CrAsO4 [No. 74] by r2SCAN+U → electron effective mass mn* (density of states) 3.8 m_e, effective conduction band density of states (300 K) 1.8e+20 per cm³, energy of the next same-spin conduction band above the lowest conduction band 0.00 eV, separation between the spin-up and spin-down conduction band minima 0.18 eV, effective hole mass 22 m_e, hole density-of-states effective mass 15 m_e
Rb2SrCeTe4 [No. 10] by r2SCAN+rVV10 → electron effective mass mn* (density of states) 25 m_e, effective conduction band density of states (300 K) 3.2e+21 per cm³, energy difference between the first and second conduction bands 0.01 eV, effective hole mass 1.1 m_e, hole density-of-states effective mass 1.9 m_e, effective density of states in the valence band at 300 K 6.7e+19 per cm³